Calculated properties

r²SCAN gives KAg3Se2 (C2/m) a nearest neighbours (Ag–Se) of 2.60 Å and a nearest neighbours (K–Se) of 3.37 Å.
r²SCAN predicts that CeEuB8 (Cmmm, No. 65) has a nearest neighbours (B–B) of 1.66 Å, a nearest neighbours (Ce–B) of 2.75 Å and a nearest neighbours (Eu–B) of 2.75 Å.
r²SCAN gives TiNbSi (P-62m, No. 189) a nearest neighbours (Ti–Si) of 2.48 Å and a nearest neighbours (Nb–Si) of 2.71 Å.
r²SCAN gives LaPd3O4 (Pm-3n, No. 223) a nearest neighbours (Pd–O) of 2.09 Å and a nearest neighbours (La–O) of 2.56 Å.
r²SCAN predicts that La2RuIrGe4 (Amm2, No. 38) has a nearest neighbours (Ru–Ge) of 2.39 Å, a nearest neighbours (Ir–Ge) of 2.41 Å and a nearest neighbours (La–Ge) of 3.26 Å.
r²SCAN predicts that TiIn3 (I4/mmm, No. 139) has a nearest neighbours (In–In) of 2.96 Å and a nearest neighbours (Ti–In) of 2.96 Å.
r²SCAN+rVV10 gives PbSiTe3 (C2/m, No. 12) a nearest neighbours (Si–Te) of 2.46 Å and a nearest neighbours (Pb–Te) of 3.07 Å.
r²SCAN predicts that MoRuB (Pnma, No. 62) has a nearest neighbours (Ru–B) of 2.11 Å and a nearest neighbours (Mo–B) of 2.40 Å.
r²SCAN+rVV10 predicts that BaSr2As2 (P-3m1, No. 164) has a nearest neighbours (Sr–As) of 3.08 Å and a nearest neighbours (Ba–As) of 3.51 Å.
r²SCAN gives Mg8RuPt2 (Immm, No. 71) a nearest neighbours (Mg–Pt) of 2.73 Å, a nearest neighbours (Mg–Ru) of 2.78 Å and a nearest neighbours (Mg–Mg) of 2.80 Å.
r²SCAN predicts that Bi3O4F (P2/c, No. 13) has a nearest neighbours (Bi–O) of 2.08 Å and a nearest neighbours (Bi–F) of 2.63 Å.
r²SCAN+rVV10 gives C5H8CuO5 (P21/c, No. 14) a nearest neighbours (H–O) of 0.98 Å, a nearest neighbours (H–C) of 1.09 Å, a nearest neighbours (C–O) of 1.25 Å, a nearest neighbours (C–C) of 1.52 Å and a nearest neighbours (Cu–O) of 1.93 Å.
r²SCAN predicts that CoSbP (Pbca, No. 61) has a nearest neighbours (Co–P) of 2.19 Å and a nearest neighbours (Sb–P) of 2.55 Å.
r²SCAN gives MnCo2Ni9 (P4/mmm, No. 123) a nearest neighbours (Co–Ni) of 2.46 Å, a nearest neighbours (Ni–Ni) of 2.46 Å and a nearest neighbours (Mn–Ni) of 2.48 Å.
r²SCAN predicts that Sr2TeO5 (Cmcm, No. 63) has a nearest neighbours (Te–O) of 1.88 Å and a nearest neighbours (Sr–O) of 2.38 Å.
r²SCAN gives Rb2MgZn3F12 (R-3m, No. 166) a nearest neighbours (Zn–F) of 1.91 Å, a nearest neighbours (Mg–F) of 1.97 Å and a nearest neighbours (Rb–F) of 3.05 Å.